- Zn2Sc2O5 (space group R3m, No. 160): r2SCAN meta-GGA (remark: signs depend on the cell's orientation) ionic contribution to the Pockels coefficient r22 0.41 pm/V, ionic contribution to the Pockels coefficient r33 0.30 pm/V, ionic contribution to the Pockels coefficient r51 -0.10 pm/V, ionic contribution to the Pockels coefficient r13 -0.08 pm/V
- MnCuAu2 (space group P4/mmm, No. 123): r²SCAN + SOC MCA constant -5.10 MJ/m³, E_MAE -2.0 meV per magnetic atom, spin contribution to the magnetization 0.81 T
- Ir3Rh5Sn4 (space group Pm, No. 6): HSE06 hybrid DFT mean atomic volume 15.6 Å³ per atom
- BaSr2S3 (space group P-3m1, No. 164), p-type carriers: r²SCAN + SOC maximum PF/τ at 300 K 12 ×10¹⁰ W/(m K² s), maximum PF/τ at 900 K 56 ×10¹⁰ W/(m K² s)
- InSb/AlSb on In0.5Al0.5Sb(001): HSE06 + SOC conduction-band offset (AlSb minus InSb) 0.616 eV, valence-band offset (InSb minus AlSb) 0.452 eV, calculated band gap E_g of InSb 0.115 eV, calculated band gap E_g of AlSb 1.18 eV
- YNi4Cu (space group P-6m2): r2SCAN meta-GGA E_form -0.27 eV atom⁻¹
- WTe2 (space group P-6m2, No. 187), temperature: 600 K: r²SCAN+rVV10 heat-carrier mean free path (median) 71 nm, median speed of heat-carrying phonons 2.2 km s⁻¹, median relaxation time τ of the heat carriers 29 ps
- La4Pd2O (space group I4/mmm, No. 139): r2SCAN meta-GGA unscreened free-carrier plasma energy ħω_p 2.76 eV, minimum unscreened ħω_p over polarizations 1.71 eV, first (lowest) plasmon energy 11.49 eV, solar-weighted absorptance of an optically thick sample 49 %, luminous transmittance of a 10 nm thick film 35 %, hyperbolic window width 0.00 eV